Calculated properties

Calculations on NiPd4Co5 (space group P3m1) (+1% [1-100] uniaxial strain) with GGA-PBEsol yield a mean transverse strain of -0.296 %.

With r²SCAN, we obtain for GaCo9V2 (space group P4/mmm) a plasma frequency of 3.27 eV, a rms Fermi velocity of 2.51 ×10⁵ m/s, a resistivity times mean free path of 12.8 ×10⁻¹⁶ Ω m², a lowest plasma frequency of 1.97 eV, a highest plasma frequency of 3.75 eV and a resistivity times mean free path along best axis of 9.54 ×10⁻¹⁶ Ω m².

With HSE, we obtain for O on N's site in amorphous AlN (mean over sites) (remark: this method failed its lab check in oxides; a learned potential made the glass; the carrier often lies away from the defect) a transition level above valence band (+1/0) of 2.94 eV, a transition level below conduction band (+1/0) of 0.57 eV, a transition level above valence band (0/-1) of 2.82 eV, a transition level below conduction band (0/-1) of 0.70 eV, a transition level above valence band (+1/-1) of 2.88 eV and a transition level below conduction band (+1/-1) of 0.64 eV.

With r²SCAN, we obtain for Ni4Nb5P4 (space group I4/m) an elongation of the equilibrium shape of 1.05, a flatness of the equilibrium shape of 1, a share of the equilibrium shape on its main form of face of 25 %, a mean surface energy of the equilibrium shape of 2.18 J/m², a formation energy of a 5 nm particle of -0.700 eV per atom and a sphericity of the equilibrium shape of 0.96.

Calculations on InZn7Ca2 (space group P-4m2) with r²SCAN yield a wavelength (dip in reflectance) of 420 nm and a reflectance (dip in reflectance) of 48 %.

Calculations on TlCsSe (space group C2/m) with rMS-RPBEl (remark: doubtful) yield a hole mass (harmonic mean over directions) of 2.237 m_e.

Calculations on Ca3Cr3N5 (space group P-1) (at 300 K) with r²SCAN yield a median free path (heat carriers) of 34 nm, a median speed (heat carriers) of 3.5 km/s and a median lifetime (heat carriers) of 7.9 ps.

Calculations on Ga2Ir2Co2FeMn (space group P-4m2) with r²SCAN yield a sizes of spin moments (with spin-orbit coupling, Mn) of 3.40 μB, a sizes of spin moments (with spin-orbit coupling, Fe) of 3.11 μB, a sizes of spin moments (with spin-orbit coupling, Co) of 1.50 μB, a sizes of spin moments (with spin-orbit coupling, Ir) of 0.22 μB and a net spin moment (with spin-orbit coupling) of 9.39 μB per formula unit.

Calculations on Yb2CsI5 (space group Cmcm) with HSE yield a computed band gap of 3.35 eV.

With r²SCAN, we obtain for HfTmN2 (space group P63/mmc) a shear modulus of 149 GPa and a Young's modulus of 367 GPa.

With MS2, we obtain for C11b AlCr2 (space group I4/mmm) (+1.6% isotropic strain within the (110) plane) a volume of 12.5 Å³/atom.

Calculations on SnNi5As2 (space group Immm) with optB86b-vdW yield a density of states within about 0.2 eV of the Fermi level of 0.675 states/eV per atom.

Calculations on LaEuZr2O7 (space group Imma) with r²SCAN yield a mean Bader charge (La) of 2.17 e, a mean Bader charge (Eu) of 2.10 e, a mean Bader charge (Zr) of 2.68 e and a mean Bader charge (O) of -1.38 e.

With r2SCAN+rVV10, we obtain for YFe (space group R-3m) an electrons per atom (filled shells, Y 4d) of 2.1, a band centre from the Fermi level (filled shells, Y 4d) of -1.61 eV, an electrons per atom (filled shells, Fe 3d) of 6.9 and a band centre from the Fermi level (filled shells, Fe 3d) of -2.04 eV.

With r²SCAN, we obtain for Ga6CuY (space group P4/mmm) a states at the Fermi level of 0.17 per eV per atom.

Calculations on Ca2Cu3Al (space group P63/mmc) with PET-MAD-S 1.6 (machine-learned potential) yield a volume of 18.1 Å³/atom.

Calculations on NiMoB2 (space group P21/m) with r²SCAN yield a resistivity times mean free path along worst axis of 18.9 ×10⁻¹⁶ Ω m².

With HSE06+SOC, we obtain for negative charge carriers (e⁻) in Lu2CaO4 (space group Pnma) a Seebeck coefficient at 300 K (doping 1e+18 per cm³) of -468 μV/K, a Seebeck coefficient at 300 K (doping 1e+19 per cm³) of -273 μV/K, a Seebeck coefficient at 300 K (doping 1e+20 per cm³) of -106 μV/K and a Seebeck coefficient at 300 K (doping 1e+21 per cm³) of -26 μV/K.

With r²SCAN, we obtain for the (001) surface of Cs3LiHfO4 (space group P21/m) a surface ionization energy of 3.46 eV.

Calculations on LiAg5Cl6 (space group C2/m) with r²SCAN yield a field gradient Vzz (Li) of -0.021 ×10²¹ V/m², a field gradient's asymmetry (Li) of 0.28, a quadrupole coupling size (Li) of 0.020 MHz and a highest NQR line (Li) of 0.010 MHz.

With r2SCAN+rVV10, we obtain for In2GeTe4 (space group P21/m) a density of 5.91 g/cm³, an energy above competing phases of 42 meV/atom and a cohesive energy of 3.05 eV/atom.

Calculations on IrCaBN (space group P4/nmm) with r²SCAN yield a computed band gap with spin-orbit coupling of 0.00 eV.

Calculations on NaLaCdTe3 (space group Cmcm) with r2SCAN+rVV10 yield a quadrupole coupling size (La) of 34.8 MHz, a highest NQR line (La) of 7.45 MHz, a field gradient Vzz (Cd) of -4.23 ×10²¹ V/m² and a field gradient's asymmetry (Cd) of 0.64.

With GGA-PBEsol, we obtain for TaTiN (space group Pmn21) a computed band gap of 0.00 eV.

With r2SCAN+SOC, we obtain for negative charge carriers (e⁻) in Ba4SbPO (space group I4mm) (remark: The undoped crystal's own electrons and holes change the coefficient by 10 μV/K or more up to 10¹⁸ per cm³ at 900 K, and the second set's often at heavier doping and lower temperature too. Those values hang on the gap, and on giving electrons and holes the same relaxation time. r2SCAN usually makes a gap too narrow. HSE06 gives these bands a gap of 1.07 eV) a Seebeck coefficient at 900 K (doping 1e+18 per cm³) of -471 μV/K, a Seebeck coefficient at 900 K (doping 1e+19 per cm³) of -317 μV/K and a Seebeck coefficient at 900 K (doping 1e+20 per cm³) of -148 μV/K.

With r2SCAN+rVV10, we obtain for amorphous Hf47Zr40Ti13 oxide (remark: a learned potential made the glass) an electronic dielectric constant of 4.86 and a static dielectric constant of 25.8.

Calculations on InTe3 (space group Cmcm) with r2SCAN+rVV10 yield a net magnetic moment of 0.00 μB/atom.

With r²SCAN, we obtain for RbK2Nb3O9 (space group P3m1) a density of 4.904 g/cm³, a mean distance to the nearest neighbour of 2.067 Å, a lattice constant a of 5.713 Å, a lattice constant c of 7.025 Å, a mean distance from K to its 12 nearest neighbours of 2.859 Å and a mean distance from Rb to its 12 nearest neighbours of 2.869 Å.

Calculations on GaMnZr2Hf3Sb2 (space group Amm2) (ferromagnetic (100) sheets with alternating magnetization) with r²SCAN yield a density of states within about 0.4 eV of the Fermi level of 0.539 states/eV per atom, a largest spin moment on one atom of 4.154 μB and an energy relative to the ferromagnetic start of 120.3 meV per Mn atom.

Calculations on LuAG (Al5Lu3O12) with r²SCAN yield a mean phonon frequency (Lu) of 135 cm-1, a mean phonon frequency (Al) of 461 cm-1 and a mean phonon frequency (O) of 492 cm-1.

Calculations on ordered Cd0.6Mg0.4Se0.2Te0.8 (space group I-4m2) (4 GPa) with r²SCAN yield a lowest optical phonon at the zone centre (negative if imaginary) of 22.45 cm⁻¹, a mean electronic relative permittivity of 6.282 and a long-wavelength refractive index (mean over directions) of 2.506.

Calculations on La2PS (space group Pmmn) with r2SCAN+rVV10 yield a volume of 26.5 Å³/atom.